crystal	space group	system	method	formation energy from the elements [eV/atom]	experiment
La3RuSi3	C2/m	-	r²SCAN	-0.79	-
RuNbGe	Pnma	-	r²SCAN	-0.46	-
TaNbIr6	P-6m2	1 + 1 superlattice	r²SCAN	-0.71	-
CuZnW2O8	P1	-	r²SCAN	-1.96	-
TaZr2HfN4	P2/m	-	r²SCAN	-1.70	-
barium plutonate (BaPuO3)	Pm-3m	-	r²SCAN	-3.29	BaPuO3 (phase not stated): formation enthalpy = -1654.2 kJ/mol, or -3.4289 eV/atom (single crystal, 298 K, calorimetry)
Ba4PoSe3	Pmmm	-	r²SCAN+rVV10	-2.23	-
SrMn3I8	R-3m	-	r²SCAN+U+rVV10	-1.08	-
Pd2RbH	Fd-3m	-	r²SCAN	-0.20	-
BeLiN	P21/c	-	r²SCAN	-1.00	-
Heusler SnHfRu2	Fm-3m	-	PET-MAD (a learned potential that was trained on r²SCAN), at its own relaxed structure and not DFT's	-0.69	-
Au2Ho	I4/mmm	-	BLYP	-0.97	-
Pu2PdKSe4	Cmcm	-	r²SCAN+rVV10	-1.53	-
Pd3Ag2Ga	Cmmm	-	r²SCAN	-0.34	-
RbYRuH6	F-43m	-	N12	-0.16	-
Ti4Mn5NiSi2	Amm2	-	r²SCAN	-0.44	-
PtNiGeO5	P-1	-	r²SCAN+U	-1.24	-
G-phase Ni16Mg6Si7	-	-	r²SCAN+rVV10	-0.53	-
Bi3O5	P-1	-	r²SCAN	-1.16	-
Sc2Ag5Cl12	C2/m	-	r²SCAN+rVV10	-1.41	-
Cu4LaCaSi2	P-6m2	-	r²SCAN	-0.38	-
antimony(III) fluoride (SbF3)	Ama2	-	r²SCAN+rVV10	-2.51	formation enthalpy = -915.5 kJ/mol (orthorhombic, 298 K)
Mg2Cd3Te5	R3m	-	WC	-0.52	-
AuCu4Ca2Ge3	P-4m2	-	r²SCAN	-0.36	-